Simulation summary

| compound | symmetry | system | functional | remark | result | experiment |
|---|---|---|---|---|---|---|
| K₂BaBe₂H₈ | R3̄m | - | r²SCAN | - | nearest neighbours (Be–H) 1.45 Å; nearest neighbours (Ba–H) 2.68 Å; nearest neighbours (K–H) 2.72 Å | - |
| MnScIrO₆ | P3̄1c | - | r2SCAN+U | - | electrons per atom (filled shells, Mn 3d) 4.8; band centre from the Fermi level (filled shells, Mn 3d) -4.50 eV; electrons per atom (filled shells, Sc 3d) 1.2; band centre from the Fermi level (filled shells, Sc 3d) -3.88 eV; electrons per atom (filled shells, Ir 5d) 6.3; band centre from the Fermi level (filled shells, Ir 5d) -4.67 eV | - |
| Fe7Pd | R-3m | - | GGA-PBEsol | - | lowest optical phonon at the zone centre (negative if imaginary) 135.3 cm⁻¹ | - |
| YMgScSe4 | Imma | - | r2SCAN+rVV10 | - | rms displacement at 298 K (Sc, a) 0.098 Å; rms displacement at 298 K (Sc, b) 0.108 Å; rms displacement at 298 K (Sc, c) 0.101 Å; rms displacement at 298 K (Se, a) 0.099 Å; rms displacement at 298 K (Se, b) 0.104 Å; rms displacement at 298 K (Se, c) 0.101 Å | - |
| SnGeSi₁₀ | P3m1 | In_Sn center, 1 in every 4 substituted | HSE | - | calculated gap between filled and empty levels 0.000 eV | - |
| cubic BAs | F-43m | Si on As's site next to Si on B's site | r²SCAN | - | binding energy (positive if they attract) (Si_As(-1) + Si_B(+1) → Si_As–Si_B(0)) 0.69 eV | - |
| Sr₃Ga₃SbSi₂O₁₄ | P321 | - | r²SCAN | - | rms displacement along one axis at 0 K (Sr) 0.041 Å; rms displacement along one axis at 0 K (Ga) 0.037 Å; rms displacement along one axis at 0 K (Sb) 0.030 Å; rms displacement along one axis at 0 K (Si) 0.042 Å; rms displacement along one axis at 0 K (O) 0.059 Å | - |
| Ba₂Mg₄InSi₃ | P4̄m2 | - | r²SCAN | - | resistivity times mean free path along worst axis 210 ×10⁻¹⁶ Ω m² | - |
| In₂Al₂N₃P | Cm | ε = +1.5% along [001], all other strain components zero | r²SCAN | - | lowest optical phonon at the zone centre (negative if imaginary) 91.90 cm⁻¹ | - |
| BaTaF7 | P21/m | - | r²SCAN | - | highest phonon frequency 657 cm-1; highest longitudinal phonon frequency at gamma 657 cm-1; mean phonon frequency 277 cm-1; Debye temperature of the mean phonon frequency 531 K; widest phonon gap 54 cm-1; zero point energy 51.5 meV/atom | - |
| Y6Ge3SeS2 | C2/m | - | GGA-PBEsol | - | density of states within about 0.4 eV of the Fermi level 0.305 states/eV per atom; shear modulus (Hill average) 43.39 GPa; Young's modulus (Hill average) 109.5 GPa; highest zone-centre vibration of the computed cell 240.9 cm⁻¹; energy of mixing from Y2GeSe and Y2GeS in the R-3m structure 3.997 meV/atom; Poisson's ratio (Hill average) 0.262 | - |
| Nb3Be3Ga2 | Cmcm | - | r²SCAN | - | mean interband ε2 from 800 to 2500 nm 36 | - |
| Ba₃InSe₄Cl (112) | I4/mcm | terminated by half a layer of In₂Cl₂, with Se beneath | r2SCAN+rVV10 | - | tensile surface stress averaged over directions 0.3 N/m | - |
| C₂H₁₂Cl₄N₆Zn | P1̄ | - | HSE | - | calculated least direct gap 6.34 eV; calculated band gap with spin-orbit coupling 6.34 eV | - |
| Ti2TaRu3 | Cmmm | (010) surface, 13.0 Å film | r²SCAN | - | mean distance to the nearest neighbour 2.631 Å; distance between the film's outermost nuclei 11.15 Å; shortest distance between two atoms 2.543 Å | - |
| Y₄GeSbSe₂ | P2/m | - | r2SCAN+rVV10 | - | elastic constant (C44) 60.8 GPa; elastic constant (C55) 59.9 GPa; elastic constant (C66) 49.7 GPa; elastic constant (C15) -19.1 GPa; elastic constant (C25) 17.4 GPa; elastic constant (C35) 1.3 GPa | - |
| Pt₆InAs | P4/mmm | - | r²SCAN | - | bulk modulus 217 GPa | - |
| P4/mmm NbIr(101) on R-3 NaBiO3(0001) | - | - | r2SCAN+rVV10 | - | shortest distance across 2.05 Å; interface dipole 0.75 eV | - |
| cadmium selenide | R3m | -3% strain applied along the [11̄00] axis | AM05 | - | calculated smallest direct gap 0.483 eV | unstrained CdSe (P63mc): band gap = 1.74 eV (300 K) |
| a-HfSiO₄–crystalline CrW interface, interfacial oxygen 4.5 nm⁻² | - | - | r²SCAN | a learned potential made the glass | work function of the parted electrode 4.989 eV; unrelaxed work of separation 1.236 J/m² | - |
| Aurivillius-phase Bi₂W₂O₉ | Pbcn | at T = 300 K | r²SCAN | - | lattice thermal conductivity 2.0 W/(m K); isotopically pure lattice thermal conductivity 2.0 W/(m K); lattice thermal conductivity in 100 nm grains 1.9 W/(m K); lattice thermal diffusivity 0.85 mm²/s; isochoric heat capacity 2.35 MJ/(m³ K); heat capacity weighted anharmonic linewidth percent of frequency 3.5 | - |
| L12-ordered Au₃Cu | - | Bi_Au center, 1 in every 24 substituted | SG4 | - | substitution energy 0.79 eV | - |
| C₃₂H₃₆N₂O₄S₂ | P1̄ | - | HSE | - | calculated least direct gap 2.87 eV; calculated band gap with spin-orbit coupling 2.74 eV | - |
| NiRhF₄ | P1̄ | - | HSE | - | sizes of the largest moments within atomic spheres (Ni) 1.73 μB; sizes of the largest moments within atomic spheres (Rh) 0.12 μB | - |
| Mo₆Mn₄CoPd | I4/mmm | - | PET-OMat-S (machine-learned potential) | without LO-TO splitting | top optical phonon 317 cm-1 | - |
| ZnNpBr₆ | P3̄1m | - | r2SCAN+rVV10 | - | sizes of spin moments (with spin-orbit coupling, Np) 2.82 μB | - |
| Ga₂Te₂Se | Cc | - | r2SCAN+rVV10 | - | energy above hull 35 meV/atom; cohesive energy 3.21 eV/atom; density 5.48 g/cm³; formation energy with spin-orbit coupling -0.451 eV/atom | - |
| RbKNb₂O₆ | Amm2 | - | HSE | - | calculated band gap 3.77 eV | - |
| MgO₂H₂ (0001) on a CaSc₂O₄ (100) substrate | - | - | r2SCAN+rVV10 | - | work of separation 0.850 J/m²; shortest distance across 1.51 Å; interface dipole -1.10 eV | - |
| amorphous Ga24Sb9Se67 | - | - | r2SCAN+rVV10 | a learned potential made the glass | harmonic heat capacity (500 K) 0.304 J/(g K); harmonic heat capacity (600 K) 0.306 J/(g K) | - |
| W2RuIr5 | Amm2 | 193Ir Mössbauer spectrum | r²SCAN | - | mean isomer shift against Ir metal 0.56 mm/s | - |
| BaTb2O4 | Pnma | - | r²SCAN | - | highest phonon frequency 579 cm-1; highest longitudinal phonon frequency at gamma 579 cm-1; mean phonon frequency 262 cm-1; Debye temperature of the mean phonon frequency 503 K; widest phonon gap 22 cm-1; zero point energy 48.7 meV/atom | - |